Computed values

Crystal & Space group & Case & Functional & Remark & Result \\
\hline
CuGa₂AsTe₂ & I-4m2 & oxygen substitutional on arsenic, at the allowed chemical potentials that minimize its formation energy & r2SCAN+rVV10 with HSE06 band edges & - & formation energy with Fermi level at valence band top (charge -1) 2.70 eV; formation energy with Fermi level at valence band top (charge -2) 3.87 eV; formation energy with Fermi level at valence band top (charge -3) 4.97 eV \\
magnesium molybdenum sulfide (MgMo₃S₄) & P-1 & sulfur vacancy, Wyckoff 2i, x = 0.4, y = 0.21, z = 0.14, growth conditions giving the defect its lowest formation energy & r2SCAN with HSE06 band edges & - & formation energy with Fermi level at valence band top (charge 0) 1.89 eV; formation energy with Fermi level at valence band top (charge -1) 3.36 eV; formation energy with Fermi level at valence band top (charge -2) 5.25 eV; formation energy with Fermi level at valence band top (charge -3) 7.58 eV \\
PdSe2 & P21/c & Sb on Se's site, in the growth that favours it most & r2SCAN+rVV10 with HSE06 band edges & further charges may be stable & formation energy with Fermi level at valence band top (charge -1) 1.43 eV \\
barium hafnium oxide (Ba₃Hf₂O₇) & I4/mmm & nitrogen substitutional on oxygen, 8g position, fractional coordinates 0, 0.5, 0.1, growth environment where the defect forms most readily & r2SCAN with HSE06 band edges & further charges may be stable & formation energy with Fermi level at valence band top (charge 0) 1.72 eV; formation energy with Fermi level at valence band top (charge -1) 3.79 eV \\